Computed values

1. YWO4 (space group Cmmm): r2SCAN+U and HSE06 frequency of the strongest IR mode 528 cm-1, I_IR of the strongest band 2541 km/mol, sum of IR intensities 8083 km/mol, highest LO frequency of the IR-active modes 859 cm-1
2. AgGaGeO4 (space group I-4): DFT (r2SCAN) Froehlich coupling parameter of the electron polaron 1.66, conduction-band polaron binding energy 84 meV, electron-polaron mass m_pol 0.46 mₑ, Fröhlich coupling constant α for holes 5.91, mean polar LO phonon energy 50 meV
3. CSi9 (space group R3m): DFT-PBEsol E_f 0.19 eV/atom
4. CdP2 (space group I4122), (310) surface: DFT (r2SCAN) surface formation energy 0.84 J m⁻²
5. Mn5RuAl3B6 (space group Amm2): DFT (r2SCAN) volume 9.7 Å^3/atom
6. MnNi2 (space group I41/amd): DFT (r2SCAN) elastic shear modulus 85.1 GPa, Young modulus 220 GPa, Poisson's coefficient ν 0.29, D_calc 8.29 g cm⁻³, bulk modulus (K) 174 GPa, universal anisotropy factor A_U 1.5
7. TlNpO(PO4) (space group C2/c): r2SCAN+U energy above the convex hull 49 meV atom⁻¹, D_calc 7.18 g cm⁻³
8. Ba5C24F8 (space group P-3): r2SCAN, from the optical spectrum ω_p,intra 2.60 eV
9. CoRh3O8 (space group R-3m): rVV10 density of states within about 0.4 eV of the Fermi energy 0.858 states/eV per atom, spin polarization near E_F -15.39 %, maximum site-projected spin moment 0.567 Bohr magnetons
10. TlAsSe2 (space group P21/c): DFT (r2SCAN) elastic shear modulus 7 GPa, Young modulus 17 GPa
11. ilmenite-type MgGeO3, Ge self-interstitial: hybrid DFT (HSE06) (remark: further charges may be stable) ε(1+/0) − E_v 4.02 eV, E_c − ε(1+/0) 1.91 eV
12. SrSbAsO6 (space group P312): DFT (r2SCAN) E_g (r2SCAN, no SOC) 3.91 eV
13. CaPd6Pt6 (space group Immm): DFT (r2SCAN) N(E_F) 1.08 per eV per atom
14. AuCN (space group P6mm): rVV10 lowest zone-center optical phonon frequency (negative if imaginary) 222.3 cm-1
15. NaCl-type BaTe, substitutional I impurity at the Te site, in the growth that favours it most: r2SCAN+rVV10 with HSE06 band edges ΔE_f(q = +1) with the Fermi energy at the VBM -2.14 eV, ΔE_f(q = 0) with the Fermi energy at the VBM 0.12 eV
16. NiOsF6 (space group R-3): r2SCAN+U Os–F nearest-neighbor distance 1.95 Å, Ni–F nearest-neighbor distance 2.00 Å